Computed values

According to r2SCAN+rVV10, Au<sub>2</sub>SbO<sub>3</sub> (space group Pmmm, #47) has a volume of the conventional unit cell (Z = 1) of 88.14 Å³.

At the HSEsol level, CuPS<sub>3</sub> (space group C222, #21) shows a volume of the conventional unit cell (Z = 4) of 378.8 Å³.

According to MACE-MPA-0 (machine-learned potential), LaAg4In (space group F-43m) has a volume of the conventional unit cell (24 atoms) of 516.6 Å³.

At the DFT (PBE) level, GeSi<sub>2</sub> (space group P3m1, #156) shows a volume of the conventional unit cell (Z = 4) of 258.3 Å³.

At the MACE-MPA-0 (machine-learned potential) level, Ru<sub>7</sub>GeSi<sub>6</sub> (space group P4/mmm, #123) shows a volume of the conventional unit cell (Z = 1) of 179.0 Å³.

According to r2SCAN meta-GGA, Ti<sub>6</sub>Ge<sub>2</sub>C (space group P-3m1, #164) has a volume of the conventional unit cell of 138.7 Å³ and a number of formula units Z of 1.

At the r2SCAN meta-GGA level, BaAg2SiS3Se (space group Cmc21) shows a volume of the conventional unit cell (32 atoms) of 763.5 Å³.

At the r2SCAN meta-GGA level, KLaNb2O6 (space group P4/mmm) shows a volume of the conventional unit cell of 131.2 Å³ and a number of formula units Z of 1.